DFT results

With r2SCAN, we obtain for BaBiBS4 [C2/m] a volume of the conventional unit cell of 715.9 Å³ and a number of atoms in the cell of 28.
With r2SCAN, we obtain for Be3ScN3 [R-3] a volume of the conventional unit cell (hexagonal axes, 42 atoms) of 349.4 Å³.
Calculations on (PCl3)(P4O9) [R3m] with r2SCAN+D4 yield a volume of the conventional unit cell (hexagonal axes) of 955.7 Å³ and a number of formula units Z of 3.
Calculations on Cs2CdGe3Se8 [P2_12_12_1] with r2SCANh yield a volume of the conventional unit cell of 1846 Å³ and a number of atoms in the cell of 56.